Simulation summary

AcCuBi₂ (space group P4/nmm, tetragonal) by r²SCAN+rVV10 -> density 10.41 g/cm³, energy above competing phases 21 meV/atom, cohesive energy 3.89 eV/atom, states at Fermi level 0.32 per eV per atom
MgAuAl (space group Pnma) by r2SCAN -> magnetic moment 0.00 μB per atom
thallium(I) orthovanadate (Tl₃VO₄) (space group R3m, rhombohedral) by r2SCAN -> density 7.67 g/cm³, energy above competing phases -34 meV/atom, cohesive energy 4.45 eV/atom
MnBe3 (space group P63/mmc) by r2SCAN -> shear modulus 55 GPa, Young's modulus 144 GPa